Calculations on Al1 P2 Sc1 [P3m1] with PET-MAD-S 1.6 (machine-learned potential) yield a V/N of 23.4 A^3/atom.

With AM05, we obtain for wurtzite zinc telluride (-2.4% biaxial strain in the (0001) plane) (remark: doubtful) an average in-plane stress (tensile positive) of -2.551 GPa.

Calculations on ordered K0.5Li0.5Br [P4/mmm] with r2SCAN (remark: doubtful: the cell and its end members may not have kept one structure) yield a mixing energy relative to LiBr and KBr in the Fm-3m structure of 134.5 meV atom⁻¹.

With r2SCAN, we obtain for Ba1 O8 Sr2 V2 [R-3m] a maximum atom-resolved spin moment of 0.000 μB.